Computed values

AuCuInGaTe3Se (space group P1); HSE06; cell volume (Z = 1) 231.0 Å³; volume per atom 28.87 Å³